DFT results

formula  space group  method  result  measured
IrAgSrF₆  P-31c, No. 163  r2SCAN shifted to the HSE06 gap+SOC  refractive index at long wavelengths 1.70; electronic permittivity 2.88; refractive index at 589 nm 1.72; birefringence at long wavelengths 0.034; birefringence at 589 nm 0.039; Abbe number 39  -
orthorhombic Pr₂SiO₄Te  -  r2SCAN shifted to the HSE06 gap  refractive index at long wavelengths 2.35; electronic permittivity 5.54; refractive index at 589 nm 2.49; birefringence at long wavelengths 0.043; birefringence at 589 nm 0.058; Abbe number 12  -
C₁₀H₁₄N₄O₂  Cc, No. 9  r2SCAN+rVV10 shifted to the HSE06 gap  refractive index at long wavelengths 1.72; electronic permittivity 2.94; refractive index at 589 nm 1.75; birefringence at long wavelengths 0.049; birefringence at 589 nm 0.058; Abbe number 32  -
Mg3AsP  P21/m  r2SCAN+rVV10 shifted to the HSE06 gap  refractive index at long wavelengths 2.56; electronic permittivity 6.56; refractive index at 589 nm 2.82; birefringence at long wavelengths 0.044; birefringence at 589 nm 0.066; onset of direct absorption at 1 per μm 2.59 eV  -
BaO (barium monoxide)  P6₃/mmc, No. 194  r2SCAN shifted to the HSE06 gap  refractive index at long wavelengths 1.95; electronic permittivity 3.81; refractive index at 589 nm 2.00; birefringence at long wavelengths 0.003; birefringence at 589 nm 0.008; Abbe number 26  BaO (Fm-3m): electronic permittivity = 3.9 (square of refractive index); BaO (rock salt, Fm-3m): refractive index = 1.93
Sb₂TeI  R-3m, No. 166  r2SCAN+rVV10 shifted to the HSE06 gap  refractive index at long wavelengths 4.20; electronic permittivity 17.6; refractive index at 589 nm 4.31; birefringence at long wavelengths 0.270; birefringence at 589 nm 0.510; onset of direct absorption at 1 per μm 0.66 eV  -
RaSr4Se5  C2/m  r2SCAN+rVV10 shifted to the HSE06 gap  refractive index at long wavelengths 2.17; electronic permittivity 4.72; refractive index at 589 nm 2.28; birefringence at long wavelengths 0.004; birefringence at 589 nm 0.006; Abbe number 14  -
Y2BeO4  Pnma  r2SCAN shifted to the HSE06 gap  refractive index at long wavelengths 1.83; electronic permittivity 3.35; refractive index at 589 nm 1.85; birefringence at long wavelengths 0.032; birefringence at 589 nm 0.033; Abbe number 50  -